{"formula": "Ca2LaRuO6", "sg": "P-1", "xc": "r2SCAN meta-GGA", "density of states effective mass for electrons [m_0]": 2.9, "CB effective density of states at 300 K [cm⁻³]": 1.2e+20, "energy of the next same-spin conduction band above the lowest conduction band [eV]": 0.06, "hole eff. mass [m_0]": 4.8, "hole DOS effective mass [m_0]": 4.5, "valence-band effective DOS at 300 K [cm⁻³]": 2.4e+20}
{"formula": "α-BaSn(PO4)2", "xc": "r2SCAN meta-GGA", "density of states effective mass for electrons [m_0]": 0.67, "CB effective density of states at 300 K [cm⁻³]": 1.4e+19, "energy separation between the two lowest conduction bands [eV]": 2.02, "hole eff. mass [m_0]": 2.6, "hole DOS effective mass [m_0]": 3.7, "valence-band effective DOS at 300 K [cm⁻³]": 1.8e+20}